Calculated properties

We ran DFT-r2SCAN on K₄Au₅Sn (C2/m, No. 12) (spin polarisation off) and found that its formation energy is -0.34 eV per atom.